Simulation summary

Calculations on trigonal KAgPtF₆ (P312) with r²SCAN yield a unit-cell volume of 158.7 Å³ and a number of formula units Z of 1.
With PBE, we obtain for Ge5Si3 (P3m1) a unit-cell volume of 180.0 Å³ and a number of atoms in the cell of 8.
With PBEsol, we obtain for orthorhombic Au₂In₂Bi (Cmc2₁) a unit-cell volume (Z = 4) of 461.0 Å³.
With PBEsol, we obtain for orthorhombic Nb₆BC₃ (Amm2) a unit-cell volume of 238.3 Å³ and a number of formula units Z of 2.